Simulation summary

compound  symmetry  theory  remark  result
In1 Pt2 Pu2  P4/mbm  DFT-LDA  not the ground state  volume of the conventional unit cell (10 atoms) 208.8 Å³
Ag1 Cu1 Sn1  P63/mmc  vdW-DF3-opt2  -  unit cell volume 107.4 Å³; number of atoms in the cell 6; volume per atom 17.90 Å³
zinc-blende ZnS  F-43m  DFT (PBEsol)  -  unit cell volume (Z = 4) 153.9 Å³; volume per atom 19.24 Å³
Li2BiNbO6  R3  DFT (r2SCAN)  -  volume of the unit cell (hexagonal axes, Z = 3) 330.0 Å³
C1 N1 V1 Zr2  C2  MACE-MPA-0 (machine-learned potential)  -  volume of the conventional unit cell (20 atoms) 265.0 Å³
V7Ni6C8  P6/m  DFT (PBE)  -  cell volume 206.8 Å³; number of formula units Z 1
SrLu2Se4  Fd-3m  DFT (r2SCAN)  -  unit-cell volume (Z = 8) 1734 Å³
ordered WSe1.5S0.5  P3m1  r2SCAN+rVV10  -  volume of the conventional unit cell 119.9 Å³; number of atoms in the cell 6; volume per atom 19.99 Å³
AlTiV2O6  R3  r2SCAN+U  -  volume of the conventional unit cell (hexagonal axes, Z = 3) 296.4 Å³
Ba1 Cd1 Pb1  P-6m2  DFT (r2SCAN)  -  volume of the unit cell (Z = 3) 324.4 Å³; volume per atom 36.04 Å³
Pd6AgAl2  Fmmm  hybrid DFT (HSE06)  -  unit cell volume (36 atoms) 535.2 Å³
Au1 Ca4 Cd3 Zn8  Cm  MACE-MPA-0 (machine-learned potential)  -  cell volume 674.0 Å³; number of atoms in the cell 32
Bi2 Hf3 P2 Ti1  P3m1  SG4  -  cell volume V 160.3 Å³; number of formula units Z 1
MnFeCoSb  F-43m  DFT (r2SCAN)  -  unit-cell volume (16 atoms) 209.1 Å³
In1 N1  P42/mnm  DFT-LDA  -  volume of the conventional unit cell 125.4 Å³; number of formula units Z 4; volume per atom 15.67 Å³
Ba2 Bi2 Hg1  Ibam  PBE+D3  -  unit-cell volume (Z = 4) 816.4 Å³
ordered CaGaAlSe1.5S2.5  P1  hybrid DFT (HSE06)  -  volume of the conventional unit cell (14 atoms) 338.4 Å³
ordered inverse spinel Mn2TiO4  -  r2SCAN+U  -  unit cell volume 326.8 Å³; number of formula units Z 4; volume per atom 11.67 Å³
BAlNP  Pmc21  SCAN+rVV10  -  cell volume (Z = 2) 85.27 Å³
Bi1 I1 O7 S1  P21/c  r2SCAN+rVV10  -  unit cell volume 512.4 Å³; number of formula units Z 4
Fe1 Mg1 O2  I41/amd  DFT (r2SCAN)  -  unit cell volume 153.6 Å³; number of formula units Z 4
LaW2N3  C2/m  DFT (r2SCAN)  -  unit cell volume 149.9 Å³; number of formula units Z 2; volume per atom 12.49 Å³
Bi1 O2  I41/amd  PET-OMAD-S (machine-learned potential)  -  cell volume (12 atoms) 208.5 Å³
KNa2P  Pmmn  hybrid DFT (HSE06)  -  unit cell volume 224.7 Å³; number of atoms in the cell 8; volume per atom 28.08 Å³
ordered Ta0.25Nb0.75N  Pmmm  rSCAN  -  volume of the conventional unit cell (8 atoms) 85.42 Å³; volume per atom 10.68 Å³
K2PtH4  I4/mmm  r2SCAN+rVV10  -  conventional cell volume 247.5 Å³; number of formula units Z 2
Ta3MoGa2C2  P3m1  hybrid DFT (HSE06)  -  unit cell volume 111.2 Å³; number of atoms in the cell 8; volume per atom 13.89 Å³
Bi2 O7 Zr2  Fd-3m  DFT (r2SCAN)  -  volume of the unit cell 1233 Å³; number of atoms in the cell 88
CaSO4  P213  DFT (r2SCAN)  -  unit-cell volume 386.2 Å³; number of formula units Z 4
Cl2 Cs2 I2 Sn1  I4/mmm  HISS+SOC  -  unit cell volume (Z = 2) 603.6 Å³; volume per atom 43.11 Å³
NaCoO2  Pna21  r2SCAN+U  -  unit-cell volume 212.8 Å³; number of atoms in the cell 16; volume per atom 13.30 Å³
ordered BaPdTe0.5Se0.5  C2/m  DFT (PBEsol)  -  volume of the unit cell (24 atoms) 632.5 Å³